DFT-r2SCAN gives RhH2 [P63mc] a magnetic moment of 0.00 μB per formula unit. r2SCANh predicts that Zr7GeO8Se8 [R3] has a magnetic moment of 0.00 μB per formula unit. DFT-r2SCAN predicts that tetragonal Au₂Pt₂Mg₇ [I4/mmm] has a magnetic moment of 0.00 μB per formula unit. DFT-r2SCAN gives hexagonal Al₈Ti₅B₂₆ [P6/mmm] a magnetic moment of 0.00 μB per formula unit.